RuTa11 (Immm)
functional: r²SCAN
(ρλ)_max (worst transport axis): 9.26 ×10⁻¹⁶ Ω m²